Calculated properties

MoCo₂Ni (I4̄m2) by DFT-HSE06 => magnetic moment 0.77 μB per atom
Ta₃N₂ (P6₃/mmc) by r2SCAN+rVV10 => magnetic moment 0.00 μB per atom
Ba₃MnSn₂O₉ (P3̄m1) by r2SCAN+U => magnetic moment 0.00 μB per atom
Ca₂Fe₂TaN₅ (Cmc2₁) by DFT-r2SCAN => magnetic moment 0.00 μB per atom
MgBeTe₂ (P4₁2₁2) by r2SCAN+rVV10 => magnetic moment 0.00 μB per atom
MnGa₂Te₃S (P1) by r2SCAN+rVV10 => magnetic moment 0.00 μB per atom
Cu2FeSiS4 (I-42m) by DFT-r2SCAN => magnetic moment 0.00 μB per atom
Mn3Pt5 (P2/m) by DFT-PBEsol => magnetic moment 0.00 μB per atom